DFT results

When chalcopyrite ZnSnAs₂ is calculated with r2SCAN+rVV10, the mean on site force constant (Zn) is 103 N/m, the mean on site force constant (Sn) is 170 N/m and the mean on site force constant (As) is 158 N/m.